First-principles data

When electrons in Rb2GeS3 (space group C2/m) is calculated with HSE06+SOC, the highest power factor normalised by the relaxation time at room temperature is 4.9 ×10¹⁰ W/(m K² s), the highest power factor normalised by the relaxation time at 600 K is 12 ×10¹⁰ W/(m K² s) and the highest power factor normalised by the relaxation time at 900 K is 16 ×10¹⁰ W/(m K² s). When holes in RbNaTiO3 (space group C2/c) is calculated with HSE06+SOC, the highest power factor normalised by the relaxation time at room temperature is 22 ×10¹⁰ W/(m K² s), the highest power factor normalised by the relaxation time at 600 K is 43 ×10¹⁰ W/(m K² s) and the highest power factor normalised by the relaxation time at 900 K is 53 ×10¹⁰ W/(m K² s). We ran r2SCAN+SOC on CB electrons in LiGeNbO5 (space group Pnma) and found that its highest power factor normalised by the relaxation time at room temperature is 12 ×10¹⁰ W/(m K² s), its highest power factor normalised by the relaxation time at 600 K is 22 ×10¹⁰ W/(m K² s) and its highest power factor normalised by the relaxation time at 900 K is 27 ×10¹⁰ W/(m K² s). We ran HSE06+SOC on holes in SrHfGeO5 (space group C2/c) and found that its highest power factor normalised by the relaxation time at room temperature is 28 ×10¹⁰ W/(m K² s), its highest power factor normalised by the relaxation time at 600 K is 37 ×10¹⁰ W/(m K² s) and its highest power factor normalised by the relaxation time at 900 K is 39 ×10¹⁰ W/(m K² s). When CB electrons in Y2TiSnO7 (space group Imma) is calculated with r2SCAN+SOC, the highest power factor normalised by the relaxation time at room temperature is 4.9 ×10¹⁰ W/(m K² s), the highest power factor normalised by the relaxation time at 600 K is 12 ×10¹⁰ W/(m K² s) and the highest power factor normalised by the relaxation time at 900 K is 16 ×10¹⁰ W/(m K² s). When holes in Ag3SF (space group R3) is calculated with HSE06+SOC, the highest power factor normalised by the relaxation time at room temperature is 18 ×10¹⁰ W/(m K² s), the highest power factor normalised by the relaxation time at 600 K is 47 ×10¹⁰ W/(m K² s) and the highest power factor normalised by the relaxation time at 900 K is 65 ×10¹⁰ W/(m K² s). We ran r2SCAN+SOC on CB electrons in CuSnAsS4 (space group Imma) (remark: The undoped crystal's own electrons and holes change the coefficient by 10 μV/K or more up to 10¹⁹ per cm³ at 600 K and up to 10²⁰ at 900 K, and the second set's often at heavier doping and lower temperature too. Those values hang on the gap, and on giving electrons and holes the same relaxation time. r2SCAN usually makes a gap too narrow. HSE06 gives these bands a gap of 0.66 eV) and found that its highest power factor normalised by the relaxation time at room temperature is 7.1 ×10¹⁰ W/(m K² s), its highest power factor normalised by the relaxation time at 600 K is 18 ×10¹⁰ W/(m K² s) and its highest power factor normalised by the relaxation time at 900 K is 29 ×10¹⁰ W/(m K² s). We ran r2SCAN+SOC on holes in Ba3Bi2O6 (space group P-1) (remark: The holes are so heavy that they may hop rather than move in bands, which the calculation assumes) and found that its highest power factor normalised by the relaxation time at room temperature is 3.3 ×10¹⁰ W/(m K² s). We ran HSE06+SOC on CB electrons in bismuth(III) sulfide (space group R-3c) and found that its highest power factor normalised by the relaxation time at room temperature is 14 ×10¹⁰ W/(m K² s), its highest power factor normalised by the relaxation time at 600 K is 33 ×10¹⁰ W/(m K² s) and its highest power factor normalised by the relaxation time at 900 K is 46 ×10¹⁰ W/(m K² s). When electrons in RhSb3 (space group Im-3) is calculated with r2SCAN+SOC (remark: The undoped crystal's own electrons and holes change the coefficient by 10 μV/K or more up to 10¹⁹ per cm³ at 300 K, up to 10²⁰ at 600 K and up to 10²⁰ at 900 K, and the second set's often at heavier doping and lower temperature too. Those values, of which some even have their sign reversed, hang on the gap, and on giving electrons and holes the same relaxation time. HSE06 gives these bands a gap of 0.09 eV), the highest power factor normalised by the relaxation time at room temperature is 21 ×10¹⁰ W/(m K² s), the highest power factor normalised by the relaxation time at 600 K is 38 ×10¹⁰ W/(m K² s) and the highest power factor normalised by the relaxation time at 900 K is 57 ×10¹⁰ W/(m K² s). When CB electrons in CuInZrS3 (space group Cmcm) is calculated with r2SCAN+SOC (remark: The undoped crystal's own electrons and holes change the coefficient by 10 μV/K or more up to 10¹⁸ per cm³ at 600 K and up to 10¹⁹ at 900 K, and the second set's often at heavier doping and lower temperature too. Those values hang on the gap, and on giving electrons and holes the same relaxation time. r2SCAN usually makes a gap too narrow. HSE06 gives these bands a gap of 1.14 eV), the highest power factor normalised by the relaxation time at room temperature is 17 ×10¹⁰ W/(m K² s), the highest power factor normalised by the relaxation time at 600 K is 34 ×10¹⁰ W/(m K² s) and the highest power factor normalised by the relaxation time at 900 K is 50 ×10¹⁰ W/(m K² s). We ran r2SCAN+SOC on CB electrons in ordered Ba0.5Sr0.5Nb2O6 (space group P4/mmm) and found that its highest power factor normalised by the relaxation time at room temperature with a Seebeck coefficient of magnitude no less than 100 microvolts per K is 23 ×10¹⁰ W/(m K² s). When holes in Ba2MgAsP (space group Cmc21) is calculated with HSE06+SOC, the highest power factor normalised by the relaxation time at room temperature is 8.4 ×10¹⁰ W/(m K² s), the highest power factor normalised by the relaxation time at 600 K is 20 ×10¹⁰ W/(m K² s) and the highest power factor normalised by the relaxation time at 900 K is 28 ×10¹⁰ W/(m K² s). We ran r2SCAN+SOC on holes in γ-GaSe (space group R3m) and found that its highest power factor normalised by the relaxation time at room temperature is 5.3 ×10¹⁰ W/(m K² s), its highest power factor normalised by the relaxation time at 600 K is 13 ×10¹⁰ W/(m K² s) and its highest power factor normalised by the relaxation time at 900 K is 23 ×10¹⁰ W/(m K² s). When CB electrons in Sr2CaO3 (space group Fddd) is calculated with HSE06+SOC, the highest power factor normalised by the relaxation time at room temperature is 11 ×10¹⁰ W/(m K² s), the highest power factor normalised by the relaxation time at 600 K is 30 ×10¹⁰ W/(m K² s) and the highest power factor normalised by the relaxation time at 900 K is 51 ×10¹⁰ W/(m K² s). When CB electrons in calcium cyanamide (space group R-3m) is calculated with HSE06+SOC, the highest power factor normalised by the relaxation time at room temperature with a Seebeck coefficient of magnitude no less than 100 microvolts per K is 3.5 ×10¹⁰ W/(m K² s) and the highest power factor normalised by the relaxation time at 600 K with a Seebeck coefficient of magnitude no less than 100 microvolts per K is 9.7 ×10¹⁰ W/(m K² s). We ran r2SCAN+SOC on holes in pyrite-type zinc disulfide and found that its highest power factor normalised by the relaxation time at room temperature is 15 ×10¹⁰ W/(m K² s), its highest power factor normalised by the relaxation time at 600 K is 40 ×10¹⁰ W/(m K² s) and its highest power factor normalised by the relaxation time at 900 K is 69 ×10¹⁰ W/(m K² s). When CB electrons in β-strontium cyanamide is calculated with HSE06+SOC, the highest power factor normalised by the relaxation time at room temperature is 3.2 ×10¹⁰ W/(m K² s), the highest power factor normalised by the relaxation time at 600 K is 9.0 ×10¹⁰ W/(m K² s) and the highest power factor normalised by the relaxation time at 900 K is 16 ×10¹⁰ W/(m K² s). We ran HSE06+SOC on holes in luzonite-type In0.25Ga0.75P and found that its highest power factor normalised by the relaxation time at room temperature with a Seebeck coefficient of magnitude no less than 100 microvolts per K is 14 ×10¹⁰ W/(m K² s). We ran r2SCAN+SOC on holes in AgGeBO4 (space group I-4) and found that its highest power factor normalised by the relaxation time at room temperature is 23 ×10¹⁰ W/(m K² s), its highest power factor normalised by the relaxation time at 600 K is 27 ×10¹⁰ W/(m K² s) and its highest power factor normalised by the relaxation time at 900 K is 24 ×10¹⁰ W/(m K² s). When electrons in Mg4Te3S (space group Pmn21) is calculated with r2SCAN+SOC, the highest power factor normalised by the relaxation time at room temperature with a Seebeck coefficient of magnitude no less than 100 microvolts per K is 1.9 ×10¹⁰ W/(m K² s) and the highest power factor normalised by the relaxation time at 600 K with a Seebeck coefficient of magnitude no less than 100 microvolts per K is 5.7 ×10¹⁰ W/(m K² s). When holes in PtAlTaO6 (space group P4_2nm) is calculated with r2SCAN+SOC, the highest power factor normalised by the relaxation time at room temperature is 17 ×10¹⁰ W/(m K² s), the highest power factor normalised by the relaxation time at 600 K is 24 ×10¹⁰ W/(m K² s) and the highest power factor normalised by the relaxation time at 900 K is 25 ×10¹⁰ W/(m K² s). We ran HSE06+SOC on CB electrons in ordered CuGa0.5Al0.5S2 (space group I-42m) and found that its highest power factor normalised by the relaxation time at room temperature is 3.7 ×10¹⁰ W/(m K² s), its highest power factor normalised by the relaxation time at 600 K is 14 ×10¹⁰ W/(m K² s) and its highest power factor normalised by the relaxation time at 900 K is 29 ×10¹⁰ W/(m K² s). We ran r2SCAN+SOC on CB electrons in germanium difluoride (space group P2_12_12_1) and found that its highest power factor normalised by the relaxation time at room temperature with a Seebeck coefficient of magnitude no less than 100 microvolts per K is 8.3 ×10¹⁰ W/(m K² s). When electrons in BaSrMgTeO6 (space group F-43m) is calculated with r2SCAN+SOC, the highest power factor normalised by the relaxation time at room temperature is 2.5 ×10¹⁰ W/(m K² s), the highest power factor normalised by the relaxation time at 600 K is 7.0 ×10¹⁰ W/(m K² s) and the highest power factor normalised by the relaxation time at 900 K is 13 ×10¹⁰ W/(m K² s). When CB electrons in HfP2O6F2 (space group P-3m1) is calculated with r2SCAN+SOC, the highest power factor normalised by the relaxation time at room temperature is 8.3 ×10¹⁰ W/(m K² s), the highest power factor normalised by the relaxation time at 600 K is 17 ×10¹⁰ W/(m K² s) and the highest power factor normalised by the relaxation time at 900 K is 24 ×10¹⁰ W/(m K² s). We ran r2SCAN+SOC on CB electrons in Ca3C3Se (space group P-6m2) and found that its highest power factor normalised by the relaxation time at room temperature is 26 ×10¹⁰ W/(m K² s), its highest power factor normalised by the relaxation time at 600 K is 48 ×10¹⁰ W/(m K² s) and its highest power factor normalised by the relaxation time at 900 K is 59 ×10¹⁰ W/(m K² s). When CB electrons in potassium zinc phosphate (space group Pna2_1) is calculated with r2SCAN+SOC, the highest power factor normalised by the relaxation time at room temperature is 3.0 ×10¹⁰ W/(m K² s), the highest power factor normalised by the relaxation time at 600 K is 8.1 ×10¹⁰ W/(m K² s) and the highest power factor normalised by the relaxation time at 900 K is 15 ×10¹⁰ W/(m K² s). When CB electrons in Sr2(CN2)F2 (space group P-3m1) is calculated with r2SCAN+SOC, the highest power factor normalised by the relaxation time at room temperature is 3.3 ×10¹⁰ W/(m K² s), the highest power factor normalised by the relaxation time at 600 K is 9.1 ×10¹⁰ W/(m K² s) and the highest power factor normalised by the relaxation time at 900 K is 16 ×10¹⁰ W/(m K² s). We ran r2SCAN+SOC on CB electrons in KNaSe (space group Pnma) and found that its highest power factor normalised by the relaxation time at room temperature is 2.1 ×10¹⁰ W/(m K² s), its highest power factor normalised by the relaxation time at 600 K is 5.8 ×10¹⁰ W/(m K² s) and its highest power factor normalised by the relaxation time at 900 K is 10 ×10¹⁰ W/(m K² s). When CB electrons in lithium metagermanate (space group Cmc2_1) is calculated with HSE06+SOC, the highest power factor normalised by the relaxation time at room temperature is 3.0 ×10¹⁰ W/(m K² s), the highest power factor normalised by the relaxation time at 600 K is 8.3 ×10¹⁰ W/(m K² s) and the highest power factor normalised by the relaxation time at 900 K is 15 ×10¹⁰ W/(m K² s). When CB electrons in paracostibite cobalt antimony sulfide is calculated with r2SCAN+SOC (remark: The undoped crystal's own electrons and holes change the coefficient by 10 μV/K or more up to 10¹⁸ per cm³ at 600 K and up to 10²⁰ at 900 K, and the second set's often at heavier doping and lower temperature too. Those values hang on the gap, and on giving electrons and holes the same relaxation time. r2SCAN usually makes a gap too narrow. HSE06 gives these bands a gap of 1.32 eV), the highest power factor normalised by the relaxation time at room temperature with a Seebeck coefficient of magnitude no less than 100 microvolts per K is 14 ×10¹⁰ W/(m K² s).